Calculated properties

* face-centered cubic Pd: PET-MAD-S 1.6 (machine-learned potential) unit cell volume 59.55 Å³, number of atoms in the cell 4
* Ga4Si9P10Te3 (P42/mmc): r2SCAN+rVV10 unit cell volume (Z = 2) 1005 Å³, volume per atom 19.32 Å³
* WRh2Al (P4/mmm): DFT-HSE06 unit cell volume (Z = 1) 54.85 Å³
* RbBSe3 (P21/c): DFT-r2SCAN unit cell volume 554.2 Å³, number of atoms in the cell 20
* SrGaP (P4/nmm): SevenNet-l3i5 (machine-learned potential) unit cell volume 162.3 Å³, number of atoms in the cell 6, volume per atom 27.04 Å³
* ZnTe (P6422): DFT-PBE unit cell volume 159.8 Å³, number of formula units Z 3
* BeI2 (I41/acd): revPBE (remark: it relaxed far from the starting structure) unit cell volume (96 atoms) 4264 Å³
* SrCaMn4Ge4 (Cmmm): DFT-HSE06 unit cell volume 419.2 Å³, number of formula units Z 2
* GeOCl2 (Pnna): r2SCAN+rVV10 unit cell volume 402.6 Å³, number of formula units Z 4